DFT results

tetragonal ThCu2Si2(104) surface (I4/mmm) by r²SCAN → work function Φ 3.74 eV
Hf3Ge (P42/n), (310) surface by r²SCAN → work function Φ 3.57 eV
cubic MnCo(110) surface (Pm-3m) by r²SCAN → work function Φ 4.35 eV
TiNiP (Pnma), (001) surface, 6.9 Å film by HSE06 (remark: doubtful: the cells may be in different spin or electronic states, so their differences needn't come from the stated change) → work function Φ 3.63 eV
Sr2Mg6Sn3 (P-62m), (10-10) surface, 22.4 Å film by r²SCAN → work function Φ 3.37 eV
Ba2Sr3InAl5 (P-6m2), (0001) surface, ending in half a plane of SrIn over Ba by r²SCAN → work function Φ 2.80 eV
TaRhSn (F-43m), (331) surface, ending in Ta over Rh by r²SCAN → work function Φ 4.20 eV
rhombohedral Sc2ZrCo9(10-14) surface (R-3m) by r²SCAN → work function Φ 3.50 eV